HSE06 run on Sc2Ti4O11 in C2/m finished: calculated bandgap energy = 4.21 eV
HISS+SOC run on ordered Cd0.2Hg0.4Zn0.4Se in R3m finished: calculated bandgap energy = 0.96 eV
HSE06 run on CoTi3Se6 in R-3 finished: calculated bandgap energy = 0.26 eV
r2SCAN run on Pd2CdIn5 in Amm2, at 3 GPa finished: calculated bandgap energy = 0.00 eV